DFT results

K1 O1 Rb5 S1 Te1 (P4mm) by r2SCAN+D3(BJ)-ATM (remark: doubtful) → mean electronic relative permittivity 2.964, long-wavelength refractive index (mean over directions) 1.722
Al6 In1 P7 (R3m), -1% [11-20] uniaxial strain by SevenNet-l3i5 (machine-learned potential) → volume 21.4 Å³ per atom
BiGeF7 (P21), holes by r2SCAN with spin–orbit coupling → Seebeck coefficient at 300 K (doping 1e+18 per cm³) 553 μV/K, Seebeck coefficient at 300 K (doping 1e+19 per cm³) 356 μV/K, Seebeck coefficient at 300 K (doping 1e+20 per cm³) 170 μV/K, Seebeck coefficient at 300 K (doping 1e+21 per cm³) 50 μV/K
N2 Sr1 Zr1 (P4/nmm) by DFT (r2SCAN) → energy above hull 0.0 meV/atom, cohesive energy 5.83 eV/atom, density 5.05 g/cm³
In2 Ni1 Pt3 Y2 (P3m1) by DFT (r2SCAN) → formation energy -0.91 eV per atom
Ge1 La8 S3 Se4 (R-3m) by r2SCAN+rVV10 → unscreened plasma energy of free electrons 3.36 eV, least unscreened plasma energy over polarisations 2.75 eV, lowest plasmon 11.62 eV, sunlight absorbed by an opaque piece 53 %, daylight through a 10 nm film 64 %, width of hyperbolic range 0.00 eV
Br1 Cu1 Te2 (P2_1/c), electrons as charge carriers by r2SCAN with spin–orbit coupling (remark: The undoped crystal's own electrons and holes change the coefficient by 10 μV/K or more up to 10¹⁸ per cm³ at 600 K and up to 10¹⁹ at 900 K, and the second set's often at heavier doping and lower temperature too. Those values hang on the gap, and on giving electrons and holes the same relaxation time. r2SCAN usually makes a gap too narrow. HSE06 gives these bands a gap of 1.25 eV) → highest power factor over relaxation time (with a coefficient of at least 100 microvolt per K, 300 K) 7.0 ×10¹⁰ W/(m K² s)
Br2 Gd2 Pb1 (P-3m1) by r2SCAN+rVV10 shifted to the HSE06 gap → calculated onset above band gap 0.57 eV, onset of direct absorption at 10 per μm 0.89 eV, efficiency of an ideal solar cell 0.5 μm thick by direct absorption 1.9 %